According to r2SCAN+U+rVV10, ScCrCl6 (C2) has an electrons per atom (filled shells, Sc 3d) of 1.5, an electrons per atom (filled shells, Cr 3d) of 4.5, a band centre from the valence band top (filled shells, Cr 3d) of -2.02 eV, an electrons per atom (filled shells, Cl 3p) of 5.4 and a band centre from the valence band top (filled shells, Cl 3p) of -1.89 eV.
According to r2SCAN+U, Ba4Cu6F19 (I23, No. 197) has an electrons per atom (filled shells, Ba 5p) of 6.0, a band centre from the Fermi level (filled shells, Ba 5p) of -12.39 eV, an electrons per atom (filled shells, Cu 3d) of 9.2, a band centre from the Fermi level (filled shells, Cu 3d) of -4.67 eV, an electrons per atom (filled shells, F 2p) of 5.7 and a band centre from the Fermi level (filled shells, F 2p) of -5.48 eV.
According to r2SCAN+U, Sr3PbNiO6 (R-3c, No. 167) has an electrons per atom (filled shells, O 2p) of 5.2 and a band centre from the valence band top (filled shells, O 2p) of -2.05 eV.
According to r2SCAN meta-GGA, VAl (Pmma, No. 51) has an electrons per atom (filled shells, V 3d) of 4.0, a band centre from the Fermi level (filled shells, V 3d) of -1.72 eV, an electrons per atom (filled shells, Al 3p) of 2.4 and a band centre from the Fermi level (filled shells, Al 3p) of -3.68 eV.
At the r2SCAN meta-GGA level, NiCu3 (P6_3/mmc, No. 194) shows an electrons per atom (filled shells, Ni 3d) of 9.0, a band centre from the Fermi level (filled shells, Ni 3d) of -1.30 eV, an electrons per atom (filled shells, Cu 3d) of 9.8 and a band centre from the Fermi level (filled shells, Cu 3d) of -2.92 eV.
According to r2SCAN+U, MnTaO4 (P-1) has an electrons per atom (filled shells, Mn 3d) of 4.9, a band centre from the valence band top (filled shells, Mn 3d) of -3.65 eV, an electrons per atom (filled shells, Ta 5d) of 2.3, a band centre from the valence band top (filled shells, Ta 5d) of -4.50 eV, an electrons per atom (filled shells, O 2p) of 5.0 and a band centre from the valence band top (filled shells, O 2p) of -3.34 eV.
At the r2SCAN meta-GGA level, RhCu2Au (P4/mmm, No. 123) shows an electrons per atom (filled shells, Rh 4d) of 8.5, a band centre from the Fermi level (filled shells, Rh 4d) of -2.14 eV, an electrons per atom (filled shells, Cu 3d) of 9.7, a band centre from the Fermi level (filled shells, Cu 3d) of -2.48 eV, an electrons per atom (filled shells, Au 5d) of 9.7 and a band centre from the Fermi level (filled shells, Au 5d) of -4.63 eV.
According to r2SCAN meta-GGA, Tl3Pu2VS6 (C2/m, No. 12) has an electrons per atom (filled shells, Tl 6s) of 1.8, a band centre from the Fermi level (filled shells, Tl 6s) of -5.14 eV, an electrons per atom (filled shells, Tl 6p) of 0.9, an electrons per atom (filled shells, Pu 6d) of 2.1, an electrons per atom (filled shells, Pu 5f) of 5.3 and a band centre from the Fermi level (filled shells, Pu 5f) of -0.82 eV.
According to r2SCAN meta-GGA, YGaAl (Pnma) has an electrons per atom (filled shells, Y 4d) of 2.2, a band centre from the Fermi level (filled shells, Y 4d) of -2.00 eV, an electrons per atom (filled shells, Ga 4s) of 1.0, a band centre from the Fermi level (filled shells, Ga 4s) of -6.86 eV, an electrons per atom (filled shells, Ga 4p) of 2.4 and a band centre from the Fermi level (filled shells, Ga 4p) of -2.80 eV.
According to r2SCAN meta-GGA, olivine-type Mg2GeSe4 has an electrons per atom (filled shells, Ge 4s) of 1.3, a band centre from the valence band top (filled shells, Ge 4s) of -9.35 eV, an electrons per atom (filled shells, Ge 4p) of 2.2, an electrons per atom (filled shells, Se 4p) of 4.9 and a band centre from the valence band top (filled shells, Se 4p) of -1.99 eV.
According to r2SCAN+U, AgCu6VMo5O24 (P1, No. 1) has an electrons per atom (filled shells, Mo 4d) of 3.4, a band centre from the valence band top (filled shells, Mo 4d) of -5.28 eV, an electrons per atom (filled shells, O 2p) of 4.9 and a band centre from the valence band top (filled shells, O 2p) of -3.77 eV.
According to r2SCAN meta-GGA, Fe2RuIr9 (P4/mmm) has an electrons per atom (filled shells, Fe 3d) of 6.5, a band centre from the Fermi level (filled shells, Fe 3d) of -3.58 eV, an electrons per atom (filled shells, Ru 4d) of 7.2, a band centre from the Fermi level (filled shells, Ru 4d) of -3.54 eV, an electrons per atom (filled shells, Ir 5d) of 7.9 and a band centre from the Fermi level (filled shells, Ir 5d) of -3.65 eV.
According to r2SCAN meta-GGA, Zr6MnAl2 (P-62m) has an electrons per atom (filled shells, Zr 4d) of 3.1, a band centre from the Fermi level (filled shells, Zr 4d) of -1.43 eV, an electrons per atom (filled shells, Mn 3d) of 5.7, a band centre from the Fermi level (filled shells, Mn 3d) of -2.46 eV, an electrons per atom (filled shells, Al 3p) of 2.4 and a band centre from the Fermi level (filled shells, Al 3p) of -1.93 eV.
According to r2SCAN meta-GGA, Sr2Pd3Ga4Sn (P-4m2, No. 115) has an electrons per atom (filled shells, Sn 5s) of 1.3, a band centre from the Fermi level (filled shells, Sn 5s) of -7.83 eV, an electrons per atom (filled shells, Sn 5p) of 2.8 and a band centre from the Fermi level (filled shells, Sn 5p) of -3.47 eV.
At the r2SCAN+rVV10 level, Au2Bi3 (C2/c, No. 15) shows an electrons per atom (filled shells, Au 5d) of 9.6, a band centre from the Fermi level (filled shells, Au 5d) of -4.95 eV, an electrons per atom (filled shells, Bi 6s) of 1.9, a band centre from the Fermi level (filled shells, Bi 6s) of -10.99 eV, an electrons per atom (filled shells, Bi 6p) of 3.2 and a band centre from the Fermi level (filled shells, Bi 6p) of -3.03 eV.
According to r2SCAN+rVV10, PaOBr (R-3m, No. 166) has an electrons per atom (filled shells, Pa 6d) of 1.8, a band centre from the valence band top (filled shells, Pa 6d) of -5.00 eV, an electrons per atom (filled shells, Pa 5f) of 1.8, a band centre from the valence band top (filled shells, Pa 5f) of -1.44 eV, an electrons per atom (filled shells, O 2p) of 4.5 and a band centre from the valence band top (filled shells, O 2p) of -6.53 eV.
According to r2SCAN meta-GGA, MoSi (P2_13, No. 198) has an electrons per atom (filled shells, Mo 4d) of 5.4, a band centre from the Fermi level (filled shells, Mo 4d) of -2.81 eV, an electrons per atom (filled shells, Si 3p) of 2.6 and a band centre from the Fermi level (filled shells, Si 3p) of -3.86 eV.
At the r2SCAN meta-GGA level, MgHfPd4Zn2 (P4/mmm, No. 123) shows an electrons per atom (filled shells, Hf 5d) of 3.0, a band centre from the Fermi level (filled shells, Hf 5d) of -3.24 eV, an electrons per atom (filled shells, Pd 4d) of 9.4, a band centre from the Fermi level (filled shells, Pd 4d) of -3.63 eV, an electrons per atom (filled shells, Zn 3d) of 10 and a band centre from the Fermi level (filled shells, Zn 3d) of -7.46 eV.
According to r2SCAN meta-GGA, Y4Ag3Al (Pmm2) has an electrons per atom (filled shells, Y 4d) of 2.0, a band centre from the Fermi level (filled shells, Y 4d) of -1.64 eV, an electrons per atom (filled shells, Ag 4d) of 9.7, a band centre from the Fermi level (filled shells, Ag 4d) of -5.34 eV, an electrons per atom (filled shells, Al 3p) of 2.6 and a band centre from the Fermi level (filled shells, Al 3p) of -1.70 eV.
According to r2SCAN+rVV10, C24H22N8O8Zn (P-1, No. 2) has an electrons per atom (filled shells, N 2p) of 3.2, a band centre from the valence band top (filled shells, N 2p) of -5.54 eV, an electrons per atom (filled shells, H 1s) of 0.6 and a band centre from the valence band top (filled shells, H 1s) of -6.40 eV.
At the r2SCAN meta-GGA level, PbCd(SeO3)2 (R-3, No. 148) shows an electrons per atom (filled shells, Se 4p) of 2.1, a band centre from the valence band top (filled shells, Se 4p) of -5.00 eV, an electrons per atom (filled shells, O 2p) of 4.9 and a band centre from the valence band top (filled shells, O 2p) of -2.88 eV.
At the r2SCAN+rVV10 level, LiTlSnSe2 (C2/m) shows an electrons per atom (filled shells, Se 4p) of 4.7 and a band centre from the valence band top (filled shells, Se 4p) of -2.53 eV.
At the r2SCAN meta-GGA level, K2Ga2As2O (C2/m, No. 12) shows an electrons per atom (filled shells, K 3p) of 6.0, a band centre from the valence band top (filled shells, K 3p) of -14.14 eV, an electrons per atom (filled shells, Ga 4s) of 0.9, a band centre from the valence band top (filled shells, Ga 4s) of -6.45 eV, an electrons per atom (filled shells, Ga 4p) of 1.5 and a band centre from the valence band top (filled shells, Ga 4p) of -4.48 eV.
At the r2SCAN meta-GGA level, Eu3MnAlS7 (P6_3, No. 173) shows an electrons per atom (filled shells, Eu 5d) of 1.6, an electrons per atom (filled shells, Eu 4f) of 6.6, a band centre from the Fermi level (filled shells, Eu 4f) of -0.61 eV, an electrons per atom (filled shells, Mn 3d) of 5.2, a band centre from the Fermi level (filled shells, Mn 3d) of -3.80 eV and an electrons per atom (filled shells, Al 3p) of 1.6.
At the r2SCAN meta-GGA level, Ba2PtSn2 (C2/m, No. 12) shows an electrons per atom (filled shells, Ba 5p) of 6.0, a band centre from the Fermi level (filled shells, Ba 5p) of -13.95 eV, an electrons per atom (filled shells, Pt 5d) of 9.2, a band centre from the Fermi level (filled shells, Pt 5d) of -3.08 eV, an electrons per atom (filled shells, Sn 5s) of 1.6 and a band centre from the Fermi level (filled shells, Sn 5s) of -7.12 eV.
According to r2SCAN meta-GGA, In6PoO12 (R-3) has an electrons per atom (filled shells, In 5s) of 0.5, a band centre from the valence band top (filled shells, In 5s) of -4.40 eV, an electrons per atom (filled shells, In 5p) of 0.7, a band centre from the valence band top (filled shells, In 5p) of -2.67 eV, an electrons per atom (filled shells, Po 6p) of 1.3 and a band centre from the valence band top (filled shells, Po 6p) of -4.55 eV.
At the r2SCAN meta-GGA level, MgCo4B4 (P4_2/nmc, No. 137) shows an electrons per atom (filled shells, Co 3d) of 7.9, a band centre from the Fermi level (filled shells, Co 3d) of -2.48 eV, an electrons per atom (filled shells, B 2p) of 2.7 and a band centre from the Fermi level (filled shells, B 2p) of -5.00 eV.
According to r2SCAN meta-GGA, 57R-silicon carbide has an electrons per atom (filled shells, Si 3p) of 2.0, an electrons per atom (filled shells, C 2p) of 3.8 and a band centre from the valence band top (filled shells, C 2p) of -3.66 eV.
According to r2SCAN meta-GGA, Pt2ZnIn2 (Immm, No. 71) has an electrons per atom (filled shells, Pt 5d) of 9.1, a band centre from the Fermi level (filled shells, Pt 5d) of -3.73 eV, an electrons per atom (filled shells, Zn 3d) of 10, a band centre from the Fermi level (filled shells, Zn 3d) of -7.66 eV, an electrons per atom (filled shells, In 5s) of 1.2 and a band centre from the Fermi level (filled shells, In 5s) of -5.99 eV.
At the r2SCAN+rVV10 level, C6H4Cl3CsN2O3 (P21/m) shows an electrons per atom (filled shells, Cs 5p) of 6.0, a band centre from the valence band top (filled shells, Cs 5p) of -6.95 eV, an electrons per atom (filled shells, C 2p) of 2.3, a band centre from the valence band top (filled shells, C 2p) of -6.00 eV, an electrons per atom (filled shells, O 2p) of 4.8 and a band centre from the valence band top (filled shells, O 2p) of -3.53 eV.
According to r2SCAN meta-GGA, Y2Cu4P5 (I4/mmm) has an electrons per atom (filled shells, Y 4d) of 2.2, an electrons per atom (filled shells, Cu 3d) of 9.7, a band centre from the Fermi level (filled shells, Cu 3d) of -3.51 eV, an electrons per atom (filled shells, P 3p) of 3.9 and a band centre from the Fermi level (filled shells, P 3p) of -3.72 eV.
At the r2SCAN+rVV10 level, NH4SbO2 (P2_1/c, No. 14) shows an electrons per atom (filled shells, Sb 5p) of 1.7, a band centre from the valence band top (filled shells, Sb 5p) of -2.98 eV, an electrons per atom (filled shells, O 2p) of 5.0 and a band centre from the valence band top (filled shells, O 2p) of -2.36 eV.